## orthorhombic Sr₂BN₂F (Pnma), La_Sr, Wyckoff 4c, x = 0.03, y = 0.25, z = 0.16, in the chemical potential limit that most favors the defect
r2SCAN with HSE06 band edges results
defect formation energy of the +1 charge state for EF at the valence band edge: -2.22 eV

## orthorhombic copper(I) dicyanamide (Cmcm), Mg_Cu, equilibrated with the crystal's decomposition phases
r2SCAN+rVV10 with HSE06 band edges results
defect formation energy of the 0 charge state for EF at the valence band edge: 2.31 eV
defect formation energy of the -1 charge state for EF at the valence band edge: 5.60 eV

## paratellurite (tellurium(IV) oxide), S_O, in the growth regime where the defect forms most readily
r2SCAN with HSE06 band edges results
remark: further charges may be stable
defect formation energy of the +4 charge state for EF at the valence band edge: -3.30 eV
defect formation energy of the +2 charge state for EF at the valence band edge: -0.44 eV
defect formation energy of the 0 charge state for EF at the valence band edge: 2.21 eV
defect formation energy of the -1 charge state for EF at the valence band edge: 6.03 eV
defect formation energy of the -2 charge state for EF at the valence band edge: 8.71 eV

## tetragonal GaMg₂CuS₄ (I-42m), V_Ga, in the growth regime where the defect forms most readily
r2SCAN with HSE06 band edges results
defect formation energy of the -3 charge state for EF at the valence band edge: 7.84 eV

## triclinic Ag₂VO₆As (P-1), Si_As, in the growth regime where the defect forms most readily
r2SCAN with HSE06 band edges results
defect formation energy of the +1 charge state for EF at the valence band edge: 2.61 eV
defect formation energy of the 0 charge state for EF at the valence band edge: 1.68 eV
defect formation energy of the -1 charge state for EF at the valence band edge: 2.61 eV

## rutile titanium(IV) oxide, Naᵢ, in the growth regime where the defect forms most readily
r2SCAN with HSE06 band edges results
remark: further charges may be stable
defect formation energy of the +1 charge state for EF at the valence band edge: -0.07 eV
defect formation energy of the 0 charge state for EF at the valence band edge: 3.16 eV

## Ag2Al2SeS3 (C2), Se vacancy, in the growth that favours it most
r2SCAN with HSE06 band edges results
defect formation energy of the +2 charge state for EF at the valence band edge: 0.29 eV
defect formation energy of the +1 charge state for EF at the valence band edge: 2.26 eV
defect formation energy of the 0 charge state for EF at the valence band edge: 2.28 eV
defect formation energy of the -1 charge state for EF at the valence band edge: 4.59 eV
defect formation energy of the -2 charge state for EF at the valence band edge: 7.54 eV

## Pb(OH)Cl (C2/m), C on O's site, in the growth that favours it most
r2SCAN+rVV10 with HSE06 band edges results
defect formation energy of the -2 charge state for EF at the valence band edge: 10.41 eV
defect formation energy of the -3 charge state for EF at the valence band edge: 14.95 eV

## cubic InAuZr (F-43m), Hᵢ, in the growth regime where the defect forms most readily
r2SCAN with HSE06 band edges results
defect formation energy of the +1 charge state for EF at the valence band edge: 0.91 eV
defect formation energy of the 0 charge state for EF at the valence band edge: 1.58 eV
defect formation energy of the -1 charge state for EF at the valence band edge: 2.27 eV

## MgAl2O4 spinel (Fd-3m), Mg vacancy, in the growth that favours it most
r2SCAN with HSE06 band edges results
defect formation energy of the +4 charge state for EF at the valence band edge: 1.43 eV
defect formation energy of the +2 charge state for EF at the valence band edge: 2.34 eV
defect formation energy of the -1 charge state for EF at the valence band edge: 6.08 eV
defect formation energy of the -2 charge state for EF at the valence band edge: 9.00 eV

## monoclinic BaHfP₂O₈ (C2/m), V_Ba, in the growth regime where the defect forms most readily
r2SCAN with HSE06 band edges results
defect formation energy of the +1 charge state for EF at the valence band edge: 3.32 eV
defect formation energy of the -1 charge state for EF at the valence band edge: 4.69 eV
defect formation energy of the -2 charge state for EF at the valence band edge: 6.79 eV

## tetragonal zirconium(IV) silicate (I4₁/amd), Zrᵢ, in the growth regime where the defect forms most readily
r2SCAN with HSE06 band edges results
defect formation energy of the +4 charge state for EF at the valence band edge: -8.38 eV
defect formation energy of the +3 charge state for EF at the valence band edge: -5.61 eV
defect formation energy of the +2 charge state for EF at the valence band edge: -1.93 eV
defect formation energy of the +1 charge state for EF at the valence band edge: 2.72 eV
defect formation energy of the 0 charge state for EF at the valence band edge: 7.91 eV
defect formation energy of the -1 charge state for EF at the valence band edge: 13.73 eV

## rhombohedral In₂Zn₃Se₆ (R3), In_Zn, in the growth regime where the defect forms most readily
r2SCAN+rVV10 with HSE06 band edges results
defect formation energy of the +1 charge state for EF at the valence band edge: -1.16 eV
defect formation energy of the 0 charge state for EF at the valence band edge: 0.71 eV

## tetragonal BaTiO3 (P4mm), interstitial H, in the growth that favours it most
r2SCAN with HSE06 band edges results
remark: By its imaginary polar vibration the perfect crystal would distort at 0 K, and these numbers are for the undistorted form
defect formation energy of the +1 charge state for EF at the valence band edge: -1.27 eV
defect formation energy of the 0 charge state for EF at the valence band edge: 2.04 eV

## trigonal AlSiP (P3m1), C_P, 1c site (2/3, 1/3, 0.42), most favorable growth conditions for the defect
r2SCAN with HSE06 band edges results
defect formation energy of the 0 charge state for EF at the valence band edge: 1.84 eV
defect formation energy of the -1 charge state for EF at the valence band edge: 1.90 eV

## tetragonal Cu₂SrO₂ (I4₁/amd), Mg_Cu, in the growth regime where the defect forms most readily
r2SCAN with HSE06 band edges results
remark: further charges may be stable
defect formation energy of the +1 charge state for EF at the valence band edge: 0.89 eV
defect formation energy of the -1 charge state for EF at the valence band edge: 6.07 eV